Computed values

Mg1 Sb2 Si1 (I-42d) by r2SCAN → lowest ω_opt(Γ) (< 0 if imaginary) 55.02 1/cm, mean linear thermal expansivity at 300 K 4.183 ppm/°C, overall Grueneisen parameter (T = 300 K) 0.486, isobaric heat capacity C_p at T = 300 K 91.64 J/(mol K), S at 298.15 K 136.96 J/(mol K)
MgHgSi2P4 (I-4) by PET-OMAD-S (machine-learned potential) → lowest ω_opt(Γ) (< 0 if imaginary) 64.78 1/cm, mean linear thermal expansivity at 300 K 4.465 ppm/°C, overall Grueneisen parameter (T = 300 K) 0.622, isobaric heat capacity C_p at T = 300 K 169.76 J/(mol K), S at 298.15 K 208.40 J/(mol K)
ditantalum silicide (Ta2Si) (I4/mcm) by PBEsol → lowest ω_opt(Γ) (< 0 if imaginary) 109.7 1/cm, mean linear thermal expansivity at 300 K 5.625 ppm/°C, overall Grueneisen parameter (T = 300 K) 1.619, isobaric heat capacity C_p at T = 300 K 68.67 J/(mol K), S at 298.15 K 89.28 J/(mol K) [experiment: standard entropy = 105.5 J/(mol K) (298 K)]
Ca2 Rh1 (Fm-3m) by r2SCAN → lowest ω_opt(Γ) (< 0 if imaginary) 133.9 1/cm, mean linear thermal expansivity at 300 K 15.98 ppm/°C, overall Grueneisen parameter (T = 300 K) 1.372, isobaric heat capacity C_p at T = 300 K 75.18 J/(mol K), S at 298.15 K 122.58 J/(mol K)
Mg1 P2 Sn1 (I-42d) by r2SCAN → lowest ω_opt(Γ) (< 0 if imaginary) 90.74 1/cm, mean linear thermal expansivity at 300 K 4.056 ppm/°C, overall Grueneisen parameter (T = 300 K) 0.525, isobaric heat capacity C_p at T = 300 K 88.48 J/(mol K), S at 298.15 K 111.20 J/(mol K)
Al5 Ga1 P6 (C222) by PBEsol → lowest ω_opt(Γ) (< 0 if imaginary) 108.2 1/cm, mean linear thermal expansivity at 300 K 3.159 ppm/°C, overall Grueneisen parameter (T = 300 K) 0.485, isobaric heat capacity C_p at T = 300 K 250.3 J/(mol K), S at 298.15 K 264.2 J/(mol K)
Be4 Cd1 S5 (I-4m2) by r2SCAN → lowest ω_opt(Γ) (< 0 if imaginary) 65.81 1/cm, mean linear thermal expansivity at 300 K 5.642 ppm/°C, overall Grueneisen parameter (T = 300 K) 0.756, isobaric heat capacity C_p at T = 300 K 195.3 J/(mol K), S at 298.15 K 199.9 J/(mol K)
C4 Hf3 W1 (Pm-3m) by PBEsol → lowest ω_opt(Γ) (< 0 if imaginary) 137.1 1/cm, mean linear thermal expansivity at 300 K 6.250 ppm/°C, overall Grueneisen parameter (T = 300 K) 1.989, isobaric heat capacity C_p at T = 300 K 152.72 J/(mol K), S at 298.15 K 164.32 J/(mol K)